Simulation summary

r2SCAN predicts that Sr4TiO6 in I4/mmm has a ρ of 4.93 g/cm³, a decomposition energy (negative if stable) of 20 meV per atom and an E_coh per atom of 5.81 eV atom⁻¹.
r²SCAN+rVV10 gives amorphous Te-Ga-Si (30 at.% Ga and 11 at.% Si, balance Te) (remark: a learned potential made the glass) a mass density of 4.99 g/cm³.